We ran r2SCAN+rVV10 on CrPSe$_{4}$ (space group C2/m) (at 300 K) and found that its median phonon group velocity (heat-carrying modes, minimum-κ direction) is 1.2 km s⁻¹ and its τ$_{median}$ of heat carriers along the axis of smallest κ is 52 ps. When NaCuC$_{2}$ (space group P4/mmm) (at 300 K) is calculated with DFT-r2SCAN, the median v$_{g}$ (heat carriers) is 9.0 km s⁻¹. We ran r2SCAN+rVV10 on ThNI (space group P4/nmm) (at 600 K) and found that its median phonon group velocity (heat-carrying modes, minimum-κ direction) is 0.80 km s⁻¹ and its τ$_{median}$ of heat carriers along the axis of smallest κ is 8.5 ps. When Cs$_{2}$CdTe$_{2}$ (space group Ibam) (at 300 K) is calculated with r2SCAN+rVV10, the median velocity of phonons carrying heat along the best-conducting direction is 1.1 km s⁻¹ and the median phonon lifetime (heat-carrying modes, κ$_{max}$ direction) is 7.2 ps. We ran r2SCAN+rVV10 on InAsS (space group P2$_{1}$/m) (at 300 K) and found that its median phonon group velocity (heat-carrying modes, minimum-κ direction) is 1.3 km s⁻¹ and its τ$_{median}$ of heat carriers along the axis of smallest κ is 2.5 ps. When YBiTe3 (space group R3m) (at 300 K) is calculated with r2SCAN+rVV10, the median phonon group velocity (heat-carrying modes, minimum-κ direction) is 1.0 km s⁻¹ and the τ$_{median}$ of heat carriers along the axis of smallest κ is 71 ps. We ran r2SCAN+rVV10 on Cs2La2CeS6 (space group C2/m) (at 600 K) and found that its median phonon group velocity (heat-carrying modes, minimum-κ direction) is 1.2 km s⁻¹ and its τ$_{median}$ of heat carriers along the axis of smallest κ is 5.2 ps. We ran r2SCAN+rVV10 on NiMnTeS (space group R3m) (at 300 K) and found that its median phonon group velocity (heat-carrying modes, minimum-κ direction) is 1.1 km s⁻¹ and its τ$_{median}$ of heat carriers along the axis of smallest κ is 31 ps. When strontium metaborate (space group P2$_{1}$/c) (at 600 K) is calculated with DFT-r2SCAN, the median phonon group velocity (heat-carrying modes, minimum-κ direction) is 2.1 km s⁻¹ and the τ$_{median}$ of heat carriers along the axis of smallest κ is 6.5 ps. We ran DFT-r2SCAN on thallium pentaphosphide (space group Pmc2$_{1}$) (at 300 K) and found that its median phonon group velocity (heat-carrying modes, minimum-κ direction) is 1.1 km s⁻¹ and its τ$_{median}$ of heat carriers along the axis of smallest κ is 24 ps. We ran DFT-r2SCAN on gold(III) oxide (space group Fdd2) (at 300 K) and found that its median velocity of phonons carrying heat along the best-conducting direction is 1.8 km s⁻¹ and its median phonon lifetime (heat-carrying modes, κ$_{max}$ direction) is 54 ps. When Al3BC3 (space group P63cm) (at 600 K) is calculated with DFT-r2SCAN, the median phonon group velocity (heat-carrying modes, minimum-κ direction) is 3.1 km s⁻¹ and the τ$_{median}$ of heat carriers along the axis of smallest κ is 6.1 ps. When NbSe3 (space group P21/m) (at 300 K) is calculated with r2SCAN+rVV10, the median phonon group velocity (heat-carrying modes, minimum-κ direction) is 1.2 km s⁻¹ and the τ$_{median}$ of heat carriers along the axis of smallest κ is 64 ps. We ran r2SCAN+rVV10 on SnS (space group P-1) (at 300 K) and found that its median velocity of phonons carrying heat along the best-conducting direction is 1.2 km s⁻¹ and its median phonon lifetime (heat-carrying modes, κ$_{max}$ direction) is 4.0 ps. When MnTe$_{2}$S$_{6}$ (space group C2/m) (at 300 K) is calculated with r2SCAN+rVV10, the median phonon group velocity (heat-carrying modes, minimum-κ direction) is 1.2 km s⁻¹ and the τ$_{median}$ of heat carriers along the axis of smallest κ is 32 ps. We ran DFT-r2SCAN on BaBOF$_{3}$ (space group P2$_{1}$/c) (at 600 K) and found that its median phonon group velocity (heat-carrying modes, minimum-κ direction) is 1.8 km s⁻¹ and its τ$_{median}$ of heat carriers along the axis of smallest κ is 2.4 ps. When BaAu2SnS4 (space group I222) (at 300 K) is calculated with r2SCAN+rVV10, the median phonon group velocity (heat-carrying modes, minimum-κ direction) is 0.92 km s⁻¹ and the τ$_{median}$ of heat carriers along the axis of smallest κ is 11 ps. We ran DFT-r2SCAN on CaFe2O4-type BaHo$_{2}$O$_{4}$ (at 300 K) and found that its median phonon group velocity (heat-carrying modes, minimum-κ direction) is 2.1 km s⁻¹ and its τ$_{median}$ of heat carriers along the axis of smallest κ is 25 ps. When vanadyl arsenate (space group P2$_{1}$/c) (at 300 K) is calculated with r2SCAN+rVV10, the median phonon group velocity (heat-carrying modes, minimum-κ direction) is 2.0 km s⁻¹ and the τ$_{median}$ of heat carriers along the axis of smallest κ is 14 ps. When BaDyCuTe$_{3}$ (space group Cmcm) (at 300 K) is calculated with r2SCAN+rVV10, the median velocity of phonons carrying heat along the best-conducting direction is 1.4 km s⁻¹ and the median phonon lifetime (heat-carrying modes, κ$_{max}$ direction) is 12 ps. We ran DFT-r2SCAN on TmPS (space group Pnma) (at 600 K) and found that its median phonon group velocity (heat-carrying modes, minimum-κ direction) is 1.8 km s⁻¹ and its τ$_{median}$ of heat carriers along the axis of smallest κ is 9.4 ps. We ran r2SCAN+rVV10 on Sr$_{2}$Ca$_{2}$Sb$_{2}$O (space group I4/mmm) (at 300 K) and found that its median phonon group velocity (heat-carrying modes, minimum-κ direction) is 1.7 km s⁻¹ and its τ$_{median}$ of heat carriers along the axis of smallest κ is 16 ps. When samarium(III) bromide (space group Cmcm) (at 600 K) is calculated with r2SCAN+rVV10, the median phonon group velocity (heat-carrying modes, minimum-κ direction) is 1.0 km s⁻¹ and the τ$_{median}$ of heat carriers along the axis of smallest κ is 13 ps. We ran DFT-r2SCAN on MgGe(PO$_{4}$)$_{2}$ (space group C2/m) (at 300 K) and found that its median velocity of phonons carrying heat along the best-conducting direction is 3.6 km s⁻¹ and its median phonon lifetime (heat-carrying modes, κ$_{max}$ direction) is 5.3 ps. When CaSmCuO$_{3}$Cl (space group P4/nmm) (at 300 K) is calculated with DFT-r2SCAN, the median velocity of phonons carrying heat along the best-conducting direction is 2.5 km s⁻¹ and the median phonon lifetime (heat-carrying modes, κ$_{max}$ direction) is 2.0 ps.